| compound | symmetry | theory | result |
|---|---|---|---|
| Pt3PdSi2 | C222 | OFR2 | unit-cell volume 183.5 Å³; number of atoms in the cell 12 |
| Li2AuP | P63/mmc | PBE+D4 | unit cell volume 119.5 Å³; number of atoms in the cell 8 |
| BaRh3Ge6 | Cmcm | r²SCAN | unit cell volume (Z = 4) 777.2 Å³ |
| BaAl2S4 | P4/nbm | r²SCAN | unit cell volume (14 atoms) 360.5 Å³ |
| AgI | P-3m1 | HSE06+D3 | cell volume V 134.2 Å³; number of formula units Z 2 |
| ScPt6Bi | P4/mmm | r²SCAN | unit cell volume (Z = 1) 134.0 Å³ |
| Li2MgSi | F-43m | AM05 | unit cell volume (Z = 4) 255.3 Å³ |
| Sr3TiSnO7 | I4mm | HSE06 | volume of the unit cell (Z = 2) 324.1 Å³; volume per atom 13.50 Å³ |
| ZnCu2O3 | Cmmm | r²SCAN | volume of the unit cell 123.7 Å³; number of atoms in the cell 12 |
| CsCl-type ScCd | - | SCAN | unit cell volume 42.89 Å³; number of atoms in the cell 2 |
| WAl | P4/nmm | PBEsol | cell volume V 60.88 Å³; number of formula units Z 2; volume per atom 15.22 Å³ |
| CaIn5Sn2 | I4/mmm | PBE | volume of the unit cell (Z = 2) 439.5 Å³; volume per atom 27.47 Å³ |
| Ni2SnGe3 | Pn-3m | PBEsol | unit cell volume (12 atoms) 197.0 Å³ |
| TaTiCo4Mo2 | P-4m2 | PET-OMat-S (machine-learned potential) | cell volume (Z = 1) 106.2 Å³; volume per atom 13.27 Å³ |
| WTe2 | Pmn21 | revTPSS | unit cell volume 316.3 Å³; number of formula units Z 4 |
| K3SmGa3B12S12I | P6322 | PBEsol | cell volume (64 atoms) 1327 Å³ |